Crystal, Symmetry, Functional, Lightness (L*), CIELAB red-green coordinate a*, b* (CIELAB color), C* (CIELAB color)
Y3RuAg2 intermetallic, P4/mmm, DFT (r2SCAN), 76, -4, 12, 12
Ca3In2Ga2 intermetallic, C2/m, DFT (r2SCAN), 79, 1, 2, 2
Fe5ZnAl2 intermetallic, I4/mmm, DFT (r2SCAN), 77, 1, 2, 2
Hf6WZn5 intermetallic, Cmmm, DFT (r2SCAN), 78, 0.00, 1, 1
ScMnRh2, Fm-3m, DFT (r2SCAN), 78, 5, 7, 9
beta-yttrium trialuminide, R-3m, DFT (r2SCAN), 82, 0.00, -3, 3
strontium gold silicide (Sr2Au5Si3), Ibam, DFT (r2SCAN), 82, -1, 4, 5
Sm3Ru, Pnma, DFT (r2SCAN), 79, -1, -2, 3
LaMg2Au4In intermetallic, R-3m, DFT (r2SCAN), 84, -2, -1, 2
silver telluride (Ag3Te), I4/mmm, DFT (r2SCAN), 76, -3, 2, 3
NiAu2Sb6, P-31m, r²SCAN+rVV10, 87, 2, 1, 3
Zr3In3Al2, P-62m, DFT (r2SCAN), 77, -3, 4, 5
Co3Ni2, P4/mmm, DFT (r2SCAN), 83, 1, 0.00, 1
Ir2ZnB, P63/mmc, DFT (r2SCAN), 83, -5, 7, 8
PdSe, P42/mmc, DFT (r2SCAN), 74, 1, 6, 6
rock-salt gallium(II) telluride, -, DFT (r2SCAN), 83, -12, 3, 12
Pd8Sb2As, C2/m, DFT (r2SCAN), 77, 1, 6, 6
vanadium zinc carbide (V2ZnC), R3m, DFT (r2SCAN), 78, -4, 1, 4
Sc3Hf4ZrN8, R-3m, DFT (r2SCAN), 95, -17, 57, 60
Mg5Rh2AgIn2 intermetallic, P4/mbm, DFT (r2SCAN), 85, 3, 5, 6
BaZn2 intermetallic, C2/m, DFT (r2SCAN), 77, 2, -4, 4
YPdAg2 intermetallic, I4/mmm, DFT (r2SCAN), 76, 0.00, 5, 5
scandium iridium silicide (Sc3Ir7Si4), C2/m, DFT (r2SCAN), 76, 0.00, 1, 1
thorium ruthenium germanide (ThRu2Ge2), I4/mmm, DFT (r2SCAN), 72, 0.00, 2, 2
Ag2ZrSn, P4/mmm, DFT (r2SCAN), 72, 0.00, -1, 1
FeAu2 intermetallic, I4/mmm, DFT (r2SCAN), 83, 2, -1, 2
BaPt2Ga intermetallic, Pmmn, DFT (r2SCAN), 79, 2, 9, 9
NbCoAl5 intermetallic, P4/mmm, DFT (r2SCAN), 74, 1, 4, 4
lanthanum platinum boride (LaPt3B), Imma, DFT (r2SCAN), 76, 2, -1, 2
yttrium nickel selenide (Y2NiSe), Cmcm, DFT (r2SCAN), 71, 1, 8, 8
yttrium nickel antimonide (Y2NiSb2), P6_3/mmc, DFT (r2SCAN), 71, 3, 2, 4
YMg2Zn10, Fmmm, DFT (r2SCAN), 87, 0.00, 0.00, 0.00